{"compound": "Sr2Ca2SiGe", "space_group": "P-4m2, No. 115", "system": "at 1.5 GPa", "method": "HSE06", "theoretical band gap [eV]": 0.82}
{"compound": "AuNiRuV", "space_group": "Pmmm, No. 47", "system": "with the lattice vectors of VRuPtAu", "method": "LDA", "theoretical band gap [eV]": 0.00}
{"compound": "layered perovskite distrontium ruthenate(100) slab", "system": "film thickness 7.7 Å", "method": "HSE06", "theoretical band gap [eV]": 0.00}
{"compound": "MgNaRbO2", "space_group": "C2/c, No. 15", "system": "biaxially strained by -1.5% in the (001) plane", "method": "GW (G0W0 from HSE06)", "theoretical band gap [eV]": 5.56}
{"compound": "AlZr", "space_group": "Pnma, No. 62", "method": "PBEsol", "theoretical band gap [eV]": 0.00, "experimental value": "AlZr (Cmcm): band gap 0 eV (metallic, no gap)"}
{"compound": "VHf2Se4Te2", "space_group": "C2/m, No. 12", "system": "at 1.5 GPa", "method": "HSE06+D3(BJ)", "theoretical band gap [eV]": 0.00}
{"compound": "AlGaNP", "space_group": "P3m1, No. 156", "method": "B3PW91", "theoretical band gap [eV]": 0.45}
{"compound": "HgC3NH4Cl2", "space_group": "P-1, No. 2", "method": "HSE06", "theoretical band gap [eV]": 3.95}
{"compound": "InDyI3Br", "space_group": "P2_1/c, No. 14", "method": "r2SCAN+rVV10", "remark": "4f levels left out", "theoretical band gap [eV]": 2.56}
{"compound": "Sr2Ru4Ge2AsP", "space_group": "Amm2", "system": "+1% biaxial strain in the (100) plane", "method": "r2SCAN+rVV10", "theoretical band gap [eV]": 0.00}
{"compound": "Ag9In2Ga", "space_group": "P4/mmm", "method": "r²SCAN", "theoretical band gap [eV]": 0.00}
{"compound": "Cs6CdF8", "space_group": "R-3", "method": "r²SCAN", "theoretical band gap [eV]": 5.67}
{"compound": "ordered SiSe0.5S1.5", "space_group": "P4_2/nmc, No. 137", "method": "an optimally tuned hybrid with spin-orbit coupling", "theoretical band gap [eV]": 3.27}
{"compound": "NiKO2", "space_group": "P4_12_12, No. 92", "method": "HSE06", "theoretical band gap [eV]": 3.28}
{"compound": "neptunyl fluoride", "space_group": "R-3m, No. 166", "method": "HSE06", "theoretical band gap [eV]": 3.60}
{"compound": "corundum-type In2O3", "space_group": "R-3c", "system": "(0001) surface, 4.9 Å film", "method": "WC", "theoretical band gap [eV]": 1.32, "experimental value": "bulk In2O3 (corundum (α), R-3c): optical gap 3.7 eV"}
{"compound": "TaCr8", "space_group": "I4/mmm", "method": "PBEsol", "theoretical band gap [eV]": 0.00}
{"compound": "PdAg2O2", "space_group": "Immm, No. 71", "method": "HSE06+D3", "theoretical band gap [eV]": 1.11}
{"compound": "LaInTe2", "space_group": "R3m, No. 160", "method": "HSE06", "theoretical band gap [eV]": 0.93}
{"compound": "rhenium monosilicide", "space_group": "P4/nmm, No. 129", "method": "r²SCAN", "theoretical band gap [eV]": 0.00, "experimental value": "ReSi (FeSi type, P213): band gap 0 eV (a metal, no gap)"}
{"compound": "RbClF4", "space_group": "I4/mcm, No. 140", "method": "HSE06", "theoretical band gap [eV]": 5.54}
{"compound": "KAl8SnBi2Sb7", "space_group": "R3m", "method": "r²SCAN", "theoretical band gap [eV]": 0.20}
{"compound": "InAuSe2", "space_group": "I-42m, No. 121", "method": "HSE06", "theoretical band gap [eV]": 2.33}
{"compound": "Sc2HfZrIr2Co2", "space_group": "P-4m2", "method": "r²SCAN", "theoretical band gap [eV]": 0.00}